DFT results

C13H19AlCl2N2 (space group C2/c) was studied in r²SCAN+rVV10, where its energy above hull equals 137 meV/atom, its cohesive energy equals 4.59 eV/atom and its density equals 1.31 g/cm³.
monoclinic BaUTiO6 (space group No. 14) was studied in r2SCAN, where its energy above hull equals 0.0 meV/atom, its cohesive energy equals 6.66 eV/atom, its density equals 6.19 g/cm³ and its formation energy with spin-orbit coupling equals -3.430 eV/atom.
Within r²SCAN+rVV10, orthorhombic SrLu2Se4 (space group No. 62) is found to have an energy above hull of 0.0 meV/atom, a cohesive energy of 5.35 eV/atom and a density of 6.80 g/cm³. In experiments on it, the density is 6.74 g/cm³ (CaFe2O4 type, X-ray density).
Within r2SCAN, monoclinic BaMg2F8 (space group No. 12) is found to have an energy above hull of 68 meV/atom, a cohesive energy of 4.32 eV/atom and a density of 4.19 g/cm³.
Within r²SCAN+rVV10, Fr2PoBr2Cl4 (space group I4/mmm) is found to have an energy above hull of 3 meV/atom, a density of 5.13 g/cm³ and a formation energy with spin-orbit coupling of -1.490 eV/atom.
triclinic C22H12N4 (space group No. 2) was studied in r²SCAN+rVV10, where its energy above hull equals 319 meV/atom, its cohesive energy equals 5.54 eV/atom and its density equals 1.41 g/cm³.
Within r2SCAN, cubic MgTiIrIn (space group No. 216) is found to have an energy above hull of 65 meV/atom, a cohesive energy of 4.47 eV/atom, a density of 9.50 g/cm³ and a formation energy with spin-orbit coupling of -0.485 eV/atom.
rhombohedral KCePo2 (space group No. 166) was studied in r²SCAN+rVV10, where its energy above hull equals 0.0 meV/atom, its cohesive energy equals 3.94 eV/atom, its density equals 6.19 g/cm³ and its formation energy with spin-orbit coupling equals -1.308 eV/atom.
rhombohedral Fr2NaMo3F12 (space group No. 166) was studied in r²SCAN+U, where its energy above hull equals 2 meV/atom, its density equals 4.92 g/cm³ and its formation energy with spin-orbit coupling equals -2.896 eV/atom.
monoclinic Li4NiMn3(PO4)4 (space group No. 6) was studied in r²SCAN+U, where its energy above hull equals 3 meV/atom and its density equals 3.56 g/cm³.
Within r2SCAN, orthorhombic BaCu6Ge2S8 (space group No. 57) is found to have an energy above hull of 24 meV/atom, a cohesive energy of 3.97 eV/atom and a density of 4.78 g/cm³.
triclinic TeSe (space group No. 1) was studied in r²SCAN+rVV10, where its energy above hull equals 2 meV/atom, its cohesive energy equals 2.62 eV/atom, its density equals 5.69 g/cm³ and its formation energy with spin-orbit coupling equals -0.015 eV/atom.
W2(PO4)3 (space group P21/c) was studied in r²SCAN+U, where its energy above hull equals 2 meV/atom and its density equals 4.83 g/cm³.
Within r2SCAN, monoclinic RbLiPbO3 (space group No. 11) is found to have an energy above hull of 0.0 meV/atom, a cohesive energy of 3.75 eV/atom, a density of 6.04 g/cm³ and a formation energy with spin-orbit coupling of -1.433 eV/atom.
tetragonal Hf2Pd2InBi (space group No. 122) was studied in r2SCAN, where its energy above hull equals 0.0 meV/atom, its cohesive energy equals 4.86 eV/atom, its density equals 11.37 g/cm³ and its formation energy with spin-orbit coupling equals -0.574 eV/atom.
cubic SrPaF6 (space group No. 225) was studied in r2SCAN, where its energy above hull equals 73 meV/atom, its cohesive energy equals 5.81 eV/atom, its density equals 3.64 g/cm³ and its formation energy with spin-orbit coupling equals -4.123 eV/atom.
rhombohedral Rb2MnZr3O8 (space group No. 160) was studied in r²SCAN+U, where its energy above hull equals 58 meV/atom and its density equals 4.21 g/cm³.
monoclinic TlBSe2S (space group No. 9) was studied in r²SCAN+rVV10, where its energy above hull equals 0.0 meV/atom, its cohesive energy equals 3.80 eV/atom, its density equals 5.88 g/cm³ and its formation energy with spin-orbit coupling equals -0.345 eV/atom.
C12H14O4S3 (space group P-1) was studied in r²SCAN+rVV10, where its energy above hull equals 204 meV/atom, its cohesive energy equals 4.66 eV/atom and its density equals 1.63 g/cm³.
Within r2SCAN, GaAmO3 (space group P63/mmc) is found to have an energy above hull of 91 meV/atom, a cohesive energy of 5.33 eV/atom, a density of 9.00 g/cm³ and a formation energy with spin-orbit coupling of -2.632 eV/atom.
LaBS3 (space group Pna21) was studied in r2SCAN, where its energy above hull equals 0.0 meV/atom, its cohesive energy equals 5.35 eV/atom and its density equals 3.84 g/cm³.
trigonal La2H2ICl3 (space group No. 156) was studied in r²SCAN+rVV10, where its energy above hull equals 4 meV/atom, its cohesive energy equals 4.31 eV/atom, its density equals 4.37 g/cm³ and its formation energy with spin-orbit coupling equals -1.997 eV/atom.
orthorhombic PbGdCuS3 (space group No. 63) was studied in r2SCAN, where its energy above hull equals 1 meV/atom, its cohesive energy equals 4.55 eV/atom, its density equals 6.57 g/cm³ and its formation energy with spin-orbit coupling equals -1.235 eV/atom. In experiments on PbGdCuS3 (phase not stated), the density is 6.65 g/cm³ (calculated from lattice parameters, X-ray).
monoclinic K4AuHI2 (space group No. 10) was studied in r²SCAN+rVV10, where its energy above hull equals 80 meV/atom, its cohesive energy equals 2.50 eV/atom, its density equals 3.45 g/cm³ and its formation energy with spin-orbit coupling equals -0.887 eV/atom.
Within r2SCAN, triclinic CsLi4NbO5 (space group No. 2) is found to have an energy above hull of 0.0 meV/atom, a cohesive energy of 4.91 eV/atom and a density of 4.06 g/cm³.
Within r²SCAN+rVV10, Cs3PrAc2Te6 (space group C2/m) (remark: 4f levels left out) is found to have an energy above hull of 3 meV/atom, a density of 5.50 g/cm³ and a formation energy with spin-orbit coupling of -1.726 eV/atom.
Within r²SCAN+rVV10, monoclinic Rb3Ce2YTe6 (space group No. 12) is found to have an energy above hull of 2 meV/atom, a cohesive energy of 4.21 eV/atom, a density of 4.97 g/cm³ and a formation energy with spin-orbit coupling of -1.653 eV/atom.
Within r2SCAN, h-WO3 (space group No. 191) is found to have an energy above hull of 48 meV/atom, a cohesive energy of 6.39 eV/atom, a density of 6.45 g/cm³ and a formation energy with spin-orbit coupling of -2.251 eV/atom. Experiment gives WO3 (P21/c) a cohesive energy of 2439.8 kJ/mol, or 6.3217 eV per atom (atomisation enthalpy at 298 K), a density of 7.16 g/cm³ (specific gravity) and a formation enthalpy of -2.1839 eV/atom (298 K, yellow form).
La2CuRhO6 (space group R-3) was studied in r2SCAN, where its energy above hull equals 11 meV/atom, its cohesive energy equals 5.74 eV/atom and its density equals 7.41 g/cm³.
orthorhombic SrGeSe2 (space group No. 26) was studied in r²SCAN+rVV10, where its energy above hull equals 42 meV/atom, its cohesive energy equals 4.15 eV/atom and its density equals 5.12 g/cm³.
Within r2SCAN, Li2Ge4O9 (space group Pca21) is found to have an energy above hull of 17 meV/atom, a cohesive energy of 4.88 eV/atom and a density of 4.34 g/cm³.
monoclinic Mg2WMoO6 (space group No. 14) was studied in r²SCAN+U, where its energy above hull equals 83 meV/atom and its density equals 6.52 g/cm³.